DFT results

the (01-18) Ti4C3N surface [R-3m, No. 166] was studied in r2SCAN (remark: on (01−18), N next to Ti, H to C), where its E_ads(dissociated NH3, adjacent fragments, r2SCAN) equals -0.12 eV.